With r2SCAN+rVV10, we obtain for the BaYCuTe3(011) surface [No. 63] (terminated by Cu over Te) a surface energy of 0.52 J/m^2. Calculations on the (001) surface of C14H14MnN2O5S2 [C2/c] (ending in H (out of CHS) over half a plane of H, CS (out of CHS), H, C, 2 C, O, CH, C, HO, C, N, H, H, MnO, H, H, N, C, HO, C, CH, O, 2 C, C, H and CHS) with r2SCAN+rVV10 yield a surface energy of 0.17 J/m^2. With r²SCAN, we obtain for the Y2HfO5(023) surface [No. 63] a surface energy of 1.14 J/m^2. With r2SCAN+rVV10, we obtain for the La2NiAl4Ge2(100) surface [No. 139] (6.3 Å thick film) a surface energy of 1.26 J/m^2. With r²SCAN, we obtain for the (211) surface of Co3ZnN [Pm-3m] a surface energy of 2.03 J/m^2. With r2SCAN+U, we obtain for the La2CuNiO5(011) surface [No. 15] a surface energy of 0.97 J/m^2. With r²SCAN, we obtain for the Fe3Co4Ga(101) surface [No. 123] (terminated by half a plane of Fe over 2 Co) a surface energy of 2.95 J/m^2. With r²SCAN, we obtain for the (101) facet of Sr-hardystonite (strontium zinc silicate) (terminated by O (out of SiO3) over Sr, SiO2 (out of SiO3) and ZnO) a surface energy of 0.98 J/m^2. With r²SCAN, we obtain for the (011) surface of Ba2LaLuGa2O8 [P21] a surface energy of 0.97 J/m^2. Calculations on the Cu3AuO2(111) surface [No. 214] with r2SCAN+U yield a surface energy of 0.74 J/m^2. Calculations on the La2Cr2Co12Si3(11-23) surface [No. 166] with r²SCAN yield a surface energy of 1.45 J/m^2. With r2SCAN+rVV10, we obtain for the (01-13) surface of Mo2TeS3 [P3m1] (remark: may be polar) a surface energy of 1.02 J/m^2. With r²SCAN, we obtain for the orthorhombic perovskite NaCoF3(100) surface (5.6 Å thick film) (remark: not the ground state) a surface energy of 0.60 J/m^2. With r²SCAN, we obtain for the TaVMo(010) surface [No. 74] a surface energy of 3.23 J/m^2. With AM05, we obtain for the Rb5Au3O2(100) surface [No. 55] (11.0 Å thick film) (remark: doubtful: it includes the strain energy of another functional's geometry) a surface energy of 0.28 J/m^2. Calculations on the Ca6CBi2(10-12) surface [No. 164] with r²SCAN yield a surface energy of 0.58 J/m^2.